Q: What does r2SCAN meta-GGA give for Cs8Sb2O9 (space group C2/m, monoclinic)?
A: The volume of the unit cell is 1034 Å³ and the number of atoms in the cell is 38.

Task: estimate the r2SCAN meta-GGA result for Gd2ZnSb4 (space group I-4m2, tetragonal).
Answer: volume of the unit cell 376.3 Å³ and number of formula units Z 2

Task: estimate the r2SCAN meta-GGA result for Fe2CoGe (space group C2/m, monoclinic).
Answer: conventional cell volume (Z = 2) 97.80 Å³

Task: estimate the r²SCAN+D3(BJ) result for Pd3Cu7 (space group C2/m, monoclinic).
Answer: conventional cell volume 246.1 Å³, number of formula units Z 2 and volume per atom 12.31 Å³

Task: estimate the DFT (PBE) result for LaAl2BO6 (space group R32, rhombohedral).
Answer: volume of the unit cell (hexagonal axes, Z = 3) 309.7 Å³ and volume per atom 10.32 Å³

Q: What does r2SCAN meta-GGA give for CaFeOS (space group P21, monoclinic)?
A: The unit-cell volume (8 atoms) is 140.1 Å³.

Task: estimate the HSEsol result for LiAlSiS4 (space group I-4, tetragonal).
Answer: unit cell volume (14 atoms) 290.5 Å³

Q: What does r²SCAN+rVV10 give for minrecordite CaZn(CO3)2?
A: The unit cell volume (hexagonal axes) is 317.1 Å³ and the number of atoms in the cell is 30.

Q: What does r2SCAN meta-GGA give for NaBaTl7 (space group P-6m2, hexagonal)?
A: The cell volume V (Z = 1) is 276.8 Å³.

Task: estimate the r2SCAN meta-GGA result for LaV3SiBi (space group Pmm2, orthorhombic).
Answer: volume of the unit cell (Z = 3) 374.4 Å³

Q: What does r2SCAN meta-GGA give for TaSb (space group P213, cubic)?
A: The volume of the unit cell is 158.9 Å³ and the number of atoms in the cell is 8.

Q: What does PET-OMat-S (machine-learned potential) give for La2FeO4 (space group I4/mmm, tetragonal)?
A: The volume of the conventional unit cell (14 atoms) is 194.9 Å³.